Simulation summary

Compound  Space group  Case  Functional  Remark  Result  experiment
Rb3AsCl7  P4/mbm  -  r²SCAN+rVV10  -  mean atomic volume 29.3 A^3/atom  -
Sc2TeO6  P321  -  r2SCAN meta-GGA  -  convex hull distance ΔE_hull 0.0 meV atom⁻¹; E_coh 5.74 eV per atom; D_calc 4.88 g/cc; formation energy E_f calculated with spin–orbit coupling (SOC) -2.689 eV per atom  -
amorphous Si0.58Ca0.42O1.19N0.26  -  -  r²SCAN+rVV10  a learned potential made the glass  material density 2.82 g/cc  -
Sr2MnO3F  P4/nmm  -  r²SCAN+U  -  convex hull distance ΔE_hull 27 meV atom⁻¹; D_calc 5.11 g/cc  -
GaN  R3m  -  HSE06 hybrid DFT  -  κ_lat (a axis, 300 K, HSE06 BTE) 194.04 W/mK; BTE-calculated LTC along the b axis at 300 K using HSE06 194.04 W/mK; c-axis lattice thermal conductivity at 300 K from the Boltzmann transport equation with HSE06 184.78 W/mK; phonon mean free path at 50% cumulative lattice thermal conductivity at 300 K (BTE, HSE06) 314.8 nm; directionally averaged lattice thermal conductivity κL of the isotopically pure crystal at 300 K from the HSE06 phonon BTE 261.63 W/mK; four-phonon scattering fraction for heat-carrying phonons at 300 K (BTE, HSE06) 5.2 %  GaN (P63mc): thermal conductivity = 200 W/(m K) (single crystal, 1e+18 carriers per cm³, in the basal plane, 298 K, n-type, laser flash), thermal conductivity = 200 W/(m K) (single crystal, 1e+18 carriers per cm³, along c, 298 K, n-type, laser flash)
MgCr2O(PO4)2  Pnma  -  r²SCAN+U  -  E_f -2.57 eV per atom  -
Ca3Cu2  P4/mbm  Pt substituting for Cu, 1 in 12  r2SCAN meta-GGA  -  average DOS within approximately ±0.4 eV of the Fermi level 0.627 states/eV per atom  -
Er2Ni2Al  Immm  Ca at infinite dilution  r2SCAN meta-GGA  it replaces Er; with a chemical potential of -0.44 eV for the replaced atom  solution energy E_sol (elemental solute reference) 0.43 eV  -
CaLaGa3OS6  P21  -  r2SCAN meta-GGA  -  ratio of bulk modulus to shear modulus 1.96; compressional wave velocity 5.22 km/s; vt 2.87 km/s; average sound velocity 3.20 km/s; Debye temperature 341 K; minimum lattice thermal conductivity 0.78 W/mK  -
Zr6AuSn  Pm-3  -  PET-OMat-S (machine-learned potential)  -  minimum optical phonon frequency ω_min at the Γ point (imaginary modes negative) 89.52 1/cm  -
Y4ScRh5(100) slab  P4/mmm  Y4Sc-terminated, with 5 Rh beneath  r2SCAN meta-GGA  -  E_vac − EF 3.44 eV  -
CuInSiS4  I-4  Tm on the In site (Tm_{In}), at the allowed chemical potentials that minimize its formation energy  r²SCAN with HSE06 band edges  -  formation energy in the +1 charge state with the Fermi level at the valence band maximum 0.92 eV; formation energy in the 0 charge state with the Fermi level at the valence band maximum 0.95 eV; formation energy in the -1 charge state with the Fermi level at the valence band maximum 3.70 eV; formation energy in the -2 charge state with the Fermi level at the valence band maximum 6.20 eV  -
kappa-phase Zr9Mo4Fe  -  -  r2SCAN meta-GGA  -  net magnetic moment μ 0.08 μB per atom  -
CaZn17Al  R3m  -  r2SCAN meta-GGA  -  imaginary part of the interband dielectric function at 0.5 eV 226; imaginary part of the interband dielectric function at 0.75 eV 103; imaginary part of the interband dielectric function at 1 eV 60; imaginary part of the interband dielectric function at 1.25 eV 45; imaginary part of the interband dielectric function at 1.5 eV 37; imaginary part of the interband dielectric function at 2 eV 32  -
Y4Bi3Se  Cmmm  -  r²SCAN+rVV10  -  main component Vzz of the EFG tensor at Se 2.37 ×10²¹ V/m²; ηQ(Se) 0.11  -
Sc4Rh3Pt  R-3m  -  r2SCAN meta-GGA  -  unscreened Drude plasma frequency ħω_p 5.37 eV; position of the lowest plasmon resonance 11.07 eV; localized surface plasmon resonance quality factor −ε1/ε2 at 633 nm 0.61; opaque-surface solar absorptance α_sol 41 %; luminous transmittance T_lum for a 10 nm thin film 49 %; spectral extent of optical hyperbolicity 0.00 eV  -